m-lanthanum orthoniobate by SevenNet-0 (machine-learned potential) (remark: doubtful) => formation energy from the elements -3.14 eV atom⁻¹
orthorhombic K2ZnCH6 (Pnma, no. 62) by r²SCAN => formation energy from the elements -0.26 eV atom⁻¹